r2SCAN+rVV10 gives C₃H₁₄N₂O₁₁S₂U (P2/c) a splitting of the top two valence bands of 0.00 eV.